Computed values

Formula & Symmetry & Functional & Remark & Result \\
\hline
YScInN$_{3}$ & I4mm, tetragonal & PET-OMat-S (machine-learned potential) & - & cell volume V 158.3 Å³; number of atoms in the cell 12; volume per atom 13.19 Å³ \\
PbNiF$_{8}$ & P-1, triclinic & PBE & - & cell volume V (10 atoms) 151.5 Å³ \\
simple cubic As & - & r2SCAN+D3(BJ) & doubtful & cell volume V (1 atom) 19.34 Å³ \\
SnHfTe₂Se₂ & C2, monoclinic & PET-MAD-S 1.6+D3(BJ) (machine-learned potential) & - & cell volume V 415.2 Å³; number of atoms in the cell 12 \\
In$_{2}$Al$_{3}$As$_{4}$Sb & Cm, monoclinic & MACE-MPA-0 (machine-learned potential) & - & cell volume V 534.6 Å³; number of atoms in the cell 20; volume per atom 26.73 Å³ \\
InGa$_{3}$As$_{2}$Sb$_{2}$ & P3m1, trigonal & r2SCAN & - & cell volume V 218.4 Å³; number of formula units Z 1 \\
Sr$_{2}$Rh$_{3}$Sn & R-3m, rhombohedral & HSE06 & - & cell volume V (hexagonal axes, Z = 3) 368.8 Å³ \\
YPb & Cmcm & SevenNet-l3i5 (machine-learned potential) & - & cell volume V (8 atoms) 238.1 Å³ \\
CaMgSe$_{2}$ & R-3m, rhombohedral & r2SCAN+rVV10 & - & cell volume V (hexagonal axes, 12 atoms) 275.4 Å³ \\
Li$_{2}$Nb$_{2}$CN$_{2}$ & P6$_{3}$mc, hexagonal & r2SCAN & - & cell volume V 137.8 Å³; number of atoms in the cell 14 \\
Ga$_{3}$Al$_{3}$N$_{4}$P$_{2}$ & P3m1, trigonal & r2SCAN-L & - & cell volume V 162.8 Å³; number of atoms in the cell 12; volume per atom 13.57 Å³ \\
RhCu7 & P4/mmm & PBEsol & - & cell volume V (8 atoms) 93.22 Å³; volume per atom 11.65 Å³ \\
PtS & P4$_{2}$/mmc, tetragonal & B3LYP & - & cell volume V (4 atoms) 78.36 Å³; volume per atom 19.59 Å³ \\
Pb$_{2}$HfSnO$_{6}$ & P4/mmm, tetragonal & MACE-MPA-0 (machine-learned potential) & - & cell volume V (Z = 1) 141.5 Å³ \\
U$_{3}$O$_{8}$ & Cmcm, orthorhombic & r2SCAN+U & - & cell volume V (44 atoms) 679.8 Å³ \\
Ga(IO$_{3}$)$_{3}$ & P6$_{3}$, hexagonal & HSE06+D3 & - & cell volume V 369.5 Å³; number of atoms in the cell 26 \\